When MnAl2 (P4/mmm) is calculated with PBEsol+DMFT, the electronic heat capacity coefficient γ is 21.534 mJ/(mol K²).
We ran DFT (r2SCAN) on Sr3Mg3Ag8 (Immm) and found that its energy above hull is 41 meV/atom, its cohesive energy is 2.60 eV/atom, its states at Fermi level is 0.38 per eV per atom, its unenhanced Sommerfeld coefficient is 12.5 mJ/(mol K²) and its density is 6.02 g/cm³.
When Sn2K2Si2O7 (P-3m1, no. 164) is calculated with DFT (r2SCAN), the isochoric heat capacity (50 K) is 57 J/(mol K), the isochoric heat capacity (100 K) is 124 J/(mol K), the isochoric heat capacity (200 K) is 198 J/(mol K), the isochoric heat capacity (298 K) is 239 J/(mol K), the isochoric heat capacity (600 K) is 292 J/(mol K) and the isochoric heat capacity (1000 K) is 312 J/(mol K).
We ran DFT (r2SCAN) on LiEu2CN2I3 (Fd-3m, no. 227) and found that its isochoric heat capacity (50 K) is 91.8 J/(mol K), its isochoric heat capacity (100 K) is 141.3 J/(mol K), its isochoric heat capacity (200 K) is 177.3 J/(mol K), its isochoric heat capacity (298 K) is 191.7 J/(mol K), its isochoric heat capacity (600 K) is 207.9 J/(mol K) and its isochoric heat capacity (1000 K) is 216.9 J/(mol K).
When TaPd2In (P4/mmm) is calculated with PBEsol+DMFT, the electronic heat capacity coefficient γ is 6.968 mJ/(mol K²).
When WTa2Te2Se4 (P3m1, no. 156) is calculated with r2SCAN+rVV10, the energy above hull is 22 meV/atom, the cohesive energy is 5.19 eV/atom, the states at Fermi level is 0.34 per eV per atom, the unenhanced Sommerfeld coefficient is 7.29 mJ/(mol K²), the density is 8.54 g/cm³ and the formation energy with spin-orbit coupling is -0.632 eV/atom.
We ran a learned potential, harmonic, on a structure that the potential relaxed and DFT didn't on CaAl2O4 (calcium aluminum oxide) (P21/m, no. 11) (element: Ca) and found that its ratio of the lowest phonon gap's upper edge to its lower (1 if there is no gap) by a learned potential is 1, its zero-point energy by a learned potential is 84.3 meV per atom, its vibrational entropy at 298 K by a learned potential is 87.5 J/(mol K), its mean frequency of Ca's vibrations by a learned potential is 245 cm⁻¹ and its root-mean-square displacement of Ca along one axis at 298 K by a learned potential is 0.068 Å. Experimentally, CaAl2O4 (P21/c) has a standard entropy of 114.2 J/(mol K) (298.15 K).
We ran DFT (r2SCAN) on the Zr-Au-In compound Zr2AuIn (I4/mmm, no. 139) and found that its energy above hull is 43 meV/atom, its cohesive energy is 4.77 eV/atom, its states at Fermi level is 0.72 per eV per atom, its unenhanced Sommerfeld coefficient is 6.80 mJ/(mol K²), its density is 9.95 g/cm³ and its formation energy with spin-orbit coupling is -0.496 eV/atom.
When the La-Rh-Zn-Sn compound La2Rh5Zn2Sn (P4/mbm, no. 127) is calculated with DFT (r2SCAN), the energy above hull is 40 meV/atom, the cohesive energy is 4.78 eV/atom, the states at Fermi level is 0.43 per eV per atom, the unenhanced Sommerfeld coefficient is 10.1 mJ/(mol K²), the density is 9.74 g/cm³ and the formation energy with spin-orbit coupling is -0.649 eV/atom.
When YbBi2O4 (ytterbium bismuth oxide) (P21/m, no. 11) is calculated with r2SCAN+rVV10, the energy above hull is 123 meV/atom, the cohesive energy is 4.62 eV/atom, the states at Fermi level is 0.71 per eV per atom, the unenhanced Sommerfeld coefficient is 11.76 mJ/(mol K²), the density is 9.61 g/cm³ and the formation energy with spin-orbit coupling is -1.856 eV/atom.
We ran DFT (r2SCAN) on SrB6 (strontium boride) (Pm-3m, no. 221) and found that its vibrational entropy (50 K) is 4.2 J/(mol K), its vibrational entropy (100 K) is 16.8 J/(mol K), its vibrational entropy (200 K) is 46.9 J/(mol K), its vibrational entropy (298 K) is 77.7 J/(mol K), its vibrational entropy (600 K) is 161.0 J/(mol K) and its vibrational entropy (1000 K) is 238.7 J/(mol K).
When the Ca-Rh compound Ca3Rh (P63/m, no. 176) is calculated with DFT (r2SCAN), the energy above hull is 26 meV/atom, the cohesive energy is 3.20 eV/atom, the states at Fermi level is 0.41 per eV per atom, the unenhanced Sommerfeld coefficient is 3.84 mJ/(mol K²) and the density is 3.08 g/cm³.